First-principles data

compound & space group & theory & remark & result \\
\hline
SrB2O4 & C2/c & r2SCAN & - & total spin moment 0.00 μB per formula unit \\
FeOTe & Cmmm & r2SCAN & - & total spin moment 0.00 μB per formula unit \\
nickel vanadium telluride (NiVTe$_2$) & P$\bar{3}$m1 & r2SCAN+rVV10 & - & total magnetic moment per formula unit 0.00 μB \\
scandium titanium oxide (Sc$_2$Ti$_2$O$_7$) & Fd$\bar{3}$m & r2SCAN+rVV10 & - & net magnetic moment 0.00 μB per formula unit \\
NaAg(IO$_3$)$_2$ & P2$_1$/c & r2SCAN & - & total spin moment 0.00 μB/formula unit \\
neodymium osmium aluminum boride (NdOs$_2$Al$_2$B) & P4/mmm & r2SCAN & another spin order may be lower & total magnetic moment 3.42 μB per formula unit \\
NiHfS2 & P3m1 & r2SCAN+rVV10 & - & total spin moment 0.00 μB per formula unit \\
hafnium titanium vanadium oxide (Hf$_2$TiVO$_8$) & C222 & PBEsol & another spin order may be lower & total spin moment per formula unit 1.00 μB \\
HfTiCu$_3$ intermetallic & P4/nmm & r2SCAN & - & total spin moment per formula unit 0.00 μB \\
Sr$_2$InAl$_3$ intermetallic & P6$_3$/mmc & PBE & - & magnetic moment 0.00 μB/formula unit \\
β-Mn$_3$Al$_9$Si & - & r2SCAN & - & net magnetic moment 5.32 μB/formula unit \\
Pb(OH)$_3$ & R3 & r2SCAN+rVV10 & - & net moment per formula unit 0.00 μB \\